The Sn_Ga–P_N complex in wurtzite GaN was studied in HSE06, where its magnetic moment (q = +1) equals 0 Bohr magnetons.